When tetragonal ZnFe$_{6}$ in I4/mmm, #139 is calculated with r2SCAN, the total magnetic moment per formula unit is 15.87 μB.